Simulation summary

monoclinic Al9 Ni3 Y2 (C2/c, #15) by r2SCAN => plasma frequency 1.89 eV, root-mean-square Fermi velocity 2.20 ×10⁵ m/s, ρ_0λ product 33.1 ×10⁻¹⁶ Ω m², lowest Drude plasma frequency 1.73 eV, ω_p,max 2.09 eV, resistivity–mean free path product along the best axis 28.0 ×10⁻¹⁶ Ω m²
rhombohedral Nb1 Se1 Te1 (R3m, #160) by r²SCAN+rVV10 => plasma frequency 1.60 eV, root-mean-square Fermi velocity 2.40 ×10⁵ m/s, ρ_0λ product 51.1 ×10⁻¹⁶ Ω m², lowest Drude plasma frequency 0.37 eV, ω_p,max 1.94 eV, resistivity–mean free path product along the best axis 35.0 ×10⁻¹⁶ Ω m²
monoclinic Bi2 Ge1 Se1 Y4 (P2/m, #10) by r²SCAN+rVV10 => plasma frequency 2.00 eV, root-mean-square Fermi velocity 5.47 ×10⁵ m/s, ρ_0λ product 70.8 ×10⁻¹⁶ Ω m², lowest Drude plasma frequency 1.81 eV, ω_p,max 2.27 eV, resistivity–mean free path product along the best axis 59.9 ×10⁻¹⁶ Ω m²
orthorhombic Ga1 Mn4 Zr5 (Pmmm, #47) by r2SCAN => plasma frequency 1.98 eV, root-mean-square Fermi velocity 2.02 ×10⁵ m/s, ρ_0λ product 29.1 ×10⁻¹⁶ Ω m², lowest Drude plasma frequency 1.59 eV, ω_p,max 2.59 eV, resistivity–mean free path product along the best axis 18.5 ×10⁻¹⁶ Ω m²
tetragonal Ge2 Pd4 Y1 (P4_2/mnm, #136) by r2SCAN => plasma frequency 3.81 eV, root-mean-square Fermi velocity 4.69 ×10⁵ m/s, ρ_0λ product 17.2 ×10⁻¹⁶ Ω m², lowest Drude plasma frequency 3.43 eV, ω_p,max 4.47 eV, resistivity–mean free path product along the best axis 13.8 ×10⁻¹⁶ Ω m²
monoclinic Rb3 S4 Tl2 (C2/c, #15) by r²SCAN+rVV10 => plasma frequency 1.35 eV, root-mean-square Fermi velocity 2.45 ×10⁵ m/s, ρ_0λ product 70.7 ×10⁻¹⁶ Ω m², lowest Drude plasma frequency 0.30 eV, ω_p,max 2.21 eV, resistivity–mean free path product along the best axis 26.8 ×10⁻¹⁶ Ω m²
hexagonal Ca1 In9 Rh2 (P6/mmm, #191) by r2SCAN => plasma frequency 3.57 eV, root-mean-square Fermi velocity 5.98 ×10⁵ m/s, ρ_0λ product 26.0 ×10⁻¹⁶ Ω m², lowest Drude plasma frequency 3.41 eV, ω_p,max 3.87 eV, resistivity–mean free path product along the best axis 23.2 ×10⁻¹⁶ Ω m²
orthorhombic Ce1 N4 Y3 (Cmmm, #65) by r2SCAN => plasma frequency 2.32 eV, root-mean-square Fermi velocity 2.69 ×10⁵ m/s, ρ_0λ product 34.6 ×10⁻¹⁶ Ω m², lowest Drude plasma frequency 2.22 eV, ω_p,max 2.50 eV, resistivity–mean free path product along the best axis 28.5 ×10⁻¹⁶ Ω m²